First-principles data

At the WC level, CuBaO4 (P-1, triclinic) shows a volume of the unit cell of 169.3 Å³ and a number of atoms in the cell of 12. According to DFT (r2SCAN), CdPd6Li (P4/mmm, tetragonal) has a volume of the unit cell of 120.7 Å³ and a number of atoms in the cell of 8. At the DFT (LDA) level, PdAg (Pmmn) shows a volume of the unit cell (Z = 2) of 60.18 Å³ and a volume per atom of 15.04 Å³. At the optB88-vdW level, MgZnSe2 (R3m) shows a volume of the unit cell (hexagonal axes) of 305.3 Å³, a number of atoms in the cell of 12 and a volume per atom of 25.44 Å³. At the r2SCAN+SOC level, WMoRu3Ir3 (Amm2) shows a volume of the unit cell (16 atoms) of 226.9 Å³. At the DFT (r2SCAN) level, MgCd2Hg2Se5 (I-4m2) shows a volume of the unit cell (20 atoms) of 572.8 Å³. According to r2SCAN+U, β-VBaSi2O7 has a volume of the unit cell (44 atoms) of 571.6 Å³. At the DFT (r2SCAN) level, Lu2Y2S3O3 (C2, monoclinic) shows a volume of the unit cell of 398.9 Å³, a number of atoms in the cell of 20 and a volume per atom of 19.95 Å³. According to DFT (r2SCAN), ZrAgRbTe2S (P21/m, monoclinic) has a volume of the unit cell of 356.4 Å³, a number of formula units Z of 2 and a volume per atom of 29.70 Å³. According to r2SCAN+U+rVV10, VCl2·2H2O (C2/m, monoclinic) has a volume of the unit cell of 219.4 Å³ and a number of formula units Z of 2. At the r2SCAN+D4 level, Lu5Si3 (P63/mcm, hexagonal) shows a volume of the unit cell of 353.1 Å³ and a number of atoms in the cell of 16. At the DFT (r2SCAN) level, TiV2Sn (Fm-3m) shows a volume of the unit cell of 266.9 Å³ and a number of formula units Z of 4.